{"compound": "Hf4MoPd", "space_group": "P4/mmm", "system": "(101) surface, 9.4 Å film", "method": "PBEsol+DMFT", "Sommerfeld coefficient γ [mJ/(mol K²)]": 19.242}
{"compound": "Y2NiIn", "space_group": "P4/mmm, no. 123", "method": "PBEsol+DMFT", "Sommerfeld coefficient γ [mJ/(mol K²)]": 5.924}
{"compound": "Sc4Ir2Rh", "space_group": "R-3m, no. 166", "method": "PBEsol+DMFT", "Sommerfeld coefficient γ [mJ/(mol K²)]": 10.227}
{"compound": "Ta2WMo", "space_group": "P4/mmm, no. 123", "method": "PBEsol+DMFT", "Sommerfeld coefficient γ [mJ/(mol K²)]": 6.744}
{"compound": "Cr5Mn", "system": "(100) film, about 13 Å thick ({100} on the underlying cubic axes), with Mo for the outermost Cr", "method": "PBEsol+DMFT", "Sommerfeld coefficient γ [mJ/(mol K²)]": 15.282}
{"compound": "TiCu2Al", "space_group": "Fm-3m, no. 225", "method": "PBEsol+DMFT", "Sommerfeld coefficient γ [mJ/(mol K²)]": 4.600}
{"compound": "CrMn2Si", "space_group": "Fm-3m, no. 225", "method": "PBEsol+DMFT", "Sommerfeld coefficient γ [mJ/(mol K²)]": 10.796}
{"compound": "Mn2IrN", "space_group": "P-6m2, no. 187", "method": "PBEsol+DMFT", "Sommerfeld coefficient γ [mJ/(mol K²)]": 17.316}
{"compound": "ZrCo2P2", "space_group": "P-3m1", "system": "at 1.5 GPa", "method": "PBEsol+DMFT", "Sommerfeld coefficient γ [mJ/(mol K²)]": 13.570}
{"compound": "BaNbS3", "space_group": "Pm-3m, no. 221", "method": "PBEsol+DMFT", "Sommerfeld coefficient γ [mJ/(mol K²)]": 3.955}
{"compound": "Sc2Ru3Co", "space_group": "R-3m, no. 166", "method": "PBEsol+DMFT", "Sommerfeld coefficient γ [mJ/(mol K²)]": 19.038}
{"compound": "VMnCoCu", "space_group": "Pmmm, no. 47", "method": "PBEsol+DMFT", "Sommerfeld coefficient γ [mJ/(mol K²)]": 45.80}
{"compound": "Cu3SeF8", "space_group": "C222, no. 21", "system": "lattice parameters set to Cu3TeF8 values", "method": "PBEsol+DMFT", "Sommerfeld coefficient γ [mJ/(mol K²)]": 44.22}
{"compound": "MgPd2O3", "space_group": "C2/m, no. 12", "system": "lattice parameters set to MgNi2O3 values", "method": "PBEsol+DMFT", "Sommerfeld coefficient γ [mJ/(mol K²)]": 14.094}
{"compound": "TiMo2VSi4", "space_group": "Pmm2", "method": "PBEsol+DMFT", "Sommerfeld coefficient γ [mJ/(mol K²)]": 14.240}
{"compound": "Ti2FeIr2CuGa2", "space_group": "P-4m2, no. 115", "system": "-1.5% equibiaxial strain in (001)", "method": "PBEsol+DMFT", "Sommerfeld coefficient γ [mJ/(mol K²)]": 16.032}
{"compound": "Ta4FeCu3", "space_group": "Pmmm, no. 47", "system": "lattice parameters set to Hf4FeCu3 values", "method": "PBEsol+DMFT", "Sommerfeld coefficient γ [mJ/(mol K²)]": 26.224}
{"compound": "Hf2VC3", "space_group": "P-3m1, no. 164", "method": "PBEsol+DMFT", "Sommerfeld coefficient γ [mJ/(mol K²)]": 6.942}
{"compound": "Zr3NiO", "space_group": "Cmcm", "system": "+2.25% biaxial strain in the (010) plane", "method": "PBEsol+DMFT", "Sommerfeld coefficient γ [mJ/(mol K²)]": 9.265}
{"compound": "LiNiP", "space_group": "P4/nmm, no. 129", "method": "PBEsol+DMFT", "Sommerfeld coefficient γ [mJ/(mol K²)]": 5.358}
{"compound": "NbIr2Al", "space_group": "Fm-3m", "method": "PBEsol+DMFT", "Sommerfeld coefficient γ [mJ/(mol K²)]": 15.284}
{"compound": "PtNi", "space_group": "R-3m", "system": "-1% biaxial strain in the (11-20) plane", "method": "PBEsol+DMFT", "Sommerfeld coefficient γ [mJ/(mol K²)]": 22.22, "expt.": "unstrained Pt0.5Ni0.5 (alloy, disordered fcc, Fm-3m): Sommerfeld coefficient 12.81 mJ/(mol K²) (polycrystal, disordered, low-temperature specific heat)"}
{"compound": "CaRhFeGe2", "space_group": "I-4m2, no. 119", "method": "PBEsol+DMFT", "Sommerfeld coefficient γ [mJ/(mol K²)]": 13.745}
{"compound": "orthorhombic nickel germanide (NiGe)", "system": "under +2.25% shear between [010] and [100]", "method": "PBEsol+DMFT", "Sommerfeld coefficient γ [mJ/(mol K²)]": 1.432}
{"compound": "CrFeIr2", "space_group": "Pmmm, no. 47", "system": "(001) biaxial strain, ε_∥ = +3%, ε_⊥ = 0", "method": "PBEsol+DMFT", "Sommerfeld coefficient γ [mJ/(mol K²)]": 49.12}
{"compound": "Nb2AuC", "space_group": "P63/mmc", "system": "+1% biaxial strain in the (11-20) plane", "method": "PBEsol+DMFT", "Sommerfeld coefficient γ [mJ/(mol K²)]": 5.568}
{"compound": "(110) Cr3GaC surface", "space_group": "Cmcm, no. 63", "system": "film thickness 5.4 Å", "method": "PBEsol+DMFT", "Sommerfeld coefficient γ [mJ/(mol K²)]": 29.060}
{"compound": "L12 TiAl3", "space_group": "Pm-3m", "method": "PBEsol+DMFT", "Sommerfeld coefficient γ [mJ/(mol K²)]": 5.932}
{"compound": "Ta5Ru", "space_group": "Cmmm, no. 65", "method": "PBEsol+DMFT", "Sommerfeld coefficient γ [mJ/(mol K²)]": 11.076}
{"compound": "Sc5Co4Ni", "space_group": "P4/mmm, no. 123", "system": "uniaxial [100] strain of +0.8%", "method": "PBEsol+DMFT", "Sommerfeld coefficient γ [mJ/(mol K²)]": 28.17}
{"compound": "Ru3Pt", "space_group": "Pm-3m, no. 221", "method": "PBEsol+DMFT", "Sommerfeld coefficient γ [mJ/(mol K²)]": 12.936}
{"compound": "Sr2RuCoSi2", "space_group": "P-4m2", "method": "PBEsol+DMFT", "Sommerfeld coefficient γ [mJ/(mol K²)]": 13.524}